DFT results

HSE06 predicts that tetragonal bismuth zinc titanate (I4mm) has a calculated energy band gap of 2.7 eV. r2SCAN predicts that tetragonal Ag1 In1 Zn1 (P4/nmm) has an ε′(633 nm) of -33 and an imaginary relative permittivity (2nk) at 633 nm of 31. r2SCAN gives amorphous Zr–Co (57 at.% Zr and 43 at.% Co) (remark: a learned potential made the glass) a dens. of 7.389 g/cc, a ⟨CN⟩ of 12.273, an average nearest-neighbor bond length of 2.927 Å and a formation energy of -0.091 eV per atom. r2SCAN gives SrMg4Pt2 (P42/mnm) an orbital-resolved DOS at E_F for Sr 4d (eV⁻¹ per Sr atom) of 0.47 and an orbital-resolved DOS at E_F for Pt 5d (eV⁻¹ per Pt atom) of 0.14. r2SCAN gives triclinic Fe2 Pd7 Pt2 (P-1) (remark: metallic, and in good metals electrons carry most of the heat) a B/G of 2.97, a longitudinal elastic wave velocity (v_l) of 4.70 km s⁻¹, a sound velocity v_T (shear mode) of 2.26 km s⁻¹, a mean sound speed of 2.55 km s⁻¹, a Debye temperature (Θ_D) of 310 K and a lower limit of lattice thermal conductivity of 0.86 W/m-K. r2SCAN predicts that monoclinic Al2 Ge2 O7 (C2/c) (calculated at 600 K) has a lattice thermal conductivity κ_L of 5.7 W/m-K, a lattice thermal conductivity κ_l in the absence of isotopic disorder of 5.7 W/m-K, a lattice thermal conductivity at a grain size of 100 nm of 4.1 W/m-K, a lattice thermal diffusivity α_L of 1.8 mm²/s, a constant-volume heat capacity of 3.19 MJ/(m³ K) and a heat-capacity-weighted mean anharmonic linewidth relative to frequency (%) of 2.9. PBEsol gives tetragonal In3 Li1 (I4/mmm) a softest optical mode frequency at q = 0 (negative if unstable) of 68.08 cm⁻¹. r2SCAN predicts that rhombohedral F6 In1 Nb1 (R-3) has a 11 component of the elastic stiffness tensor in Voigt notation of 10.7 GPa, a 12 component of the elastic stiffness tensor in Voigt notation of 3.9 GPa, a 13 component of the elastic stiffness tensor in Voigt notation of 8.4 GPa, a 33 component of the elastic stiffness tensor in Voigt notation of 16.8 GPa, a 44 component of the elastic stiffness tensor in Voigt notation of 4.8 GPa and a 14 component of the elastic stiffness tensor in Voigt notation of -2.4 GPa. r2SCAN gives cubic Cu3 O12 Si4 Sr1 (Im-3) a largest atomic spin magnetic moment of 0.667 μB, a polycrystalline transverse sound velocity of 5.638 km s⁻¹ and a Θ_D (elastic) of 908.8 K. r2SCAN gives tetragonal Ca1 O8 Sr1 Tc2 (I-4) a minimum Tc–O interatomic distance of 1.77 Å, a minimum Ca–O interatomic distance of 2.46 Å and a minimum Sr–O interatomic distance of 2.53 Å. r2SCAN gives rhombohedral Li1 Mn1 O8 Sc1 Ti3 (R3m) a modulus of rigidity of 64 GPa and a Young's modulus E of 168 GPa. r2SCAN+U predicts that RbNpVBr6 (P-31c) has an energy above the convex hull of 42 meV per atom and a crystallographic density D_x of 4.14 g/cc. r2SCAN+rVV10 gives W(111) [Im-3m] deposited on Ti2AlN(0001) [P6_3/mmc] a W_sep of 4.61 J/m2, a shortest distance across the interface of 2.48 Å and a V_CPD of -0.615 eV. HSE06 predicts that VSe2 (P-6m2) has a calculated smallest direct band-gap energy E_g,dir of 0.83 eV. r2SCAN predicts that Co2RuZnN (P4/mmm) has an average Bader charge of Co of 0.43 e, an average Bader charge of Ru of 0.11 e, an average Bader charge of Zn of 0.32 e and an average Bader charge of N of -1.30 e. r2SCAN+rVV10 predicts that monoclinic Ac2 Ce1 Rb3 S6 (C2/m) has an average Bader charge of Rb of 0.80 e, an average Bader charge of Ce of 1.90 e, an average Bader charge of Ac of 2.06 e and an average Bader charge of S of -1.40 e. r2SCAN with HSE06 band edges gives antisite strontium on the zirconium sublattice in monoclinic O8 Sr2 Zr3 (C2/m) (Wyckoff site 4h, x = 0, y = 0.26, z = 0.5, growth conditions giving the lowest defect formation energy) a formation energy for E_F in the middle of the band gap of 1.55 eV. vdW-DF2 predicts that a thin film exposing the (0001) face of Co4 Fe1 (film thickness ~8 Å, {111}-oriented with respect to the parent cubic axes) has a density of states within about 0.2 eV of the Fermi energy of 1.061 states/eV per atom, a spin polarization ratio near the Fermi energy of -76.12 % and a largest atomic spin magnetic moment of 2.643 μB. r2SCAN+U predicts that cubic Ba2 Ni1 O6 Ru1 (Fm-3m) has an occupation n_5p per Ba atom of 5.9, a DOS-weighted average of E − E_F over occupied Ba 5p states of -10.79 eV, an occupation n_3d per Ni atom of 8.1, a DOS-weighted average of E − E_F over occupied Ni 3d states of -3.61 eV, an occupation n_4d per Ru atom of 5.5 and a DOS-weighted average of E − E_F over occupied Ru 4d states of -4.78 eV. r2SCAN predicts that tetragonal Mn2 Ta3 V1 (P4/mmm) has an imaginary dielectric function ε_2 (interband only) at 3 eV of 24 and an imaginary dielectric function ε_2 (interband only) at 5 eV of 15. r2SCAN gives orthorhombic Al5 O3 Sb3 (Pmm2) a heat of formation of -1.2 eV per atom. GAM gives trigonal Al2 As3 In2 Sb1 (P3m1) a G_H of 28.48 GPa, a Hill-averaged Young's modulus of 70.50 GPa, a c11 of 85.56 GPa, a c12 of 28.85 GPa, a c13 of 18.42 GPa and a c33 of 100.9 GPa. r2SCAN gives tetragonal Ir9 Sc1 Ta2 (P4/mmm) an unscreened intraband plasma energy of 5.23 eV, an unscreened plasma energy (minimum over polarisation directions) of 4.96 eV, a lowest plasmon energy of 13.96 eV, a solar absorptance α_s (opaque) of 41 %, a visible transmittance T_vis at a film thickness of 10 nm of 16 % and an energy width ΔE of the hyperbolic window of 0.00 eV. PBEsol gives tetragonal Co2 Hf1 In2 Ir2 Zr1 (P-4m2) (-1.6% biaxial strain parallel to (001)) an ε_⊥ (normal to the (001) plane) of 2.240 %. r2SCAN predicts that orthorhombic Pd8 Si1 Zn2 (Immm) has a R(450 nm) of 56 %, a R(550 nm) of 61 %, a R(633 nm) of 64 % and a R(650 nm) of 65 %. r2SCAN predicts that amorphous Co–Nb–P (74 at.% Co, 8 at.% Nb and 18 at.% P) (remark: a learned potential made the glass) has a mass density ρ_m of 8.24 g/cc. PBEsol+U predicts that BaCeMn2O6 (P4/mmm) has a volume per atom of 11 Å3/atom. r2SCAN predicts that monoclinic Bi1 Fe1 Y4 (C2/c) has a maximum local spin magnetic moment μ_spin within a sphere of 2.54 μB. r2SCAN+rVV10 gives monoclinic Cs1 Ge2 H6 K1 (Pm) a heat of formation of -0.2 eV per atom. r2SCAN+rVV10 predicts that MgCl2(0001) [P-3m1] deposited on YVO4(100) [I4_1/amd] has a W_sep of 0.251 J/m2, a shortest distance across the interface of 3.01 Å and an interface dipole Δ of -0.165 eV. HSE06 predicts that tetragonal K1 Li2 Rb1 S2 (P4mm) has a calculated energy band gap of 3.9 eV. r2SCAN predicts that tetragonal Cu1 Ni2 Zn5 (I4/mmm) has an orbital-resolved DOS at E_F for Ni 3d (eV⁻¹ per Ni atom) of 0.61, an orbital-resolved DOS at E_F for Cu 3d (eV⁻¹ per Cu atom) of 0.11 and an orbital-resolved DOS at E_F for Zn 3d (eV⁻¹ per Zn atom) of 0.009.